DFT results

We ran DFT (r2SCAN) on F1 O4 Pa1 V1 (#12) and found that its m_h* (∥ b) is 3.5 m_0 and its hole eff. mass (5° from a) is 26 m_0. When Cd2 Cs1 F7 Na2 (#139) is calculated with DFT (r2SCAN), the m_h (∥ ab) is 0.77 m_0.